{"compound": "Ge3SiO8", "space_group": "P3221", "system": "holes", "method": "HSE06 with spin–orbit coupling", "remark": "The holes are so heavy that they may hop rather than move in bands, which the calculation assumes", "Seebeck coefficient at 300 K and a carrier concentration of 1e+18 cm⁻³ [uV/K]": 795, "Seebeck coefficient at 300 K and a carrier concentration of 1e+19 cm⁻³ [uV/K]": 597, "Seebeck coefficient at 300 K and a carrier concentration of 1e+20 cm⁻³ [uV/K]": 399, "Seebeck coefficient at 300 K and a carrier concentration of 1e+21 cm⁻³ [uV/K]": 202}
{"compound": "GeS", "space_group": "P21/m", "system": "holes", "method": "r2SCAN with spin–orbit coupling", "remark": "The undoped crystal's own electrons and holes change the coefficient by 10 μV/K or more up to 10¹⁹ per cm³ at 600 K and up to 10¹⁹ at 900 K, and the second set's often at heavier doping and lower temperature too. Those values hang on the gap, and on giving electrons and holes the same relaxation time. r2SCAN usually makes a gap too narrow. HSE06 gives these bands a gap of 0.47 eV", "Seebeck coefficient at 300 K and a carrier concentration of 1e+18 cm⁻³ [uV/K]": 368, "Seebeck coefficient at 300 K and a carrier concentration of 1e+19 cm⁻³ [uV/K]": 186, "Seebeck coefficient at 300 K and a carrier concentration of 1e+20 cm⁻³ [uV/K]": 64, "Seebeck coefficient at 300 K and a carrier concentration of 1e+21 cm⁻³ [uV/K]": 62}
{"compound": "Ca3Si2O7", "space_group": "Ima2, No. 46", "system": "hole transport", "method": "r2SCAN with spin–orbit coupling", "remark": "The holes are so heavy that they may hop rather than move in bands, which the calculation assumes", "Seebeck coefficient at 300 K and a carrier concentration of 1e+18 cm⁻³ [uV/K]": 743, "Seebeck coefficient at 300 K and a carrier concentration of 1e+19 cm⁻³ [uV/K]": 544, "Seebeck coefficient at 300 K and a carrier concentration of 1e+20 cm⁻³ [uV/K]": 347, "Seebeck coefficient at 300 K and a carrier concentration of 1e+21 cm⁻³ [uV/K]": 155}
{"compound": "InSbSe", "space_group": "Cm, No. 8", "system": "hole transport", "method": "r2SCAN with spin–orbit coupling", "Seebeck coefficient at 300 K and a carrier concentration of 1e+18 cm⁻³ [uV/K]": 498, "Seebeck coefficient at 300 K and a carrier concentration of 1e+19 cm⁻³ [uV/K]": 304, "Seebeck coefficient at 300 K and a carrier concentration of 1e+20 cm⁻³ [uV/K]": 139, "Seebeck coefficient at 300 K and a carrier concentration of 1e+21 cm⁻³ [uV/K]": 36}